At the r2SCAN+U level, Zn$_{2}$Cr$_{5}$(PO$_{4}$)$_{6}$ in P$\bar{1}$ shows a volume of the unit cell (37 atoms) of 403.7 Å³ and a volume per atom of 10.91 Å³. At the DFT-PBE level, intermetallic Cs$_{3}$Tl$_{3}$Bi$_{2}$ in Cmcm shows a volume of the conventional unit cell of 1653 Å³ and a number of formula units Z of 4.